Simulation summary

Crystal	Space group	Theory	Unit cell volume [Å³]	Number of formula units Z	Volume per atom [Å³]
In4As3P	P-43m	DFT (PBE)	232.7	1	29.08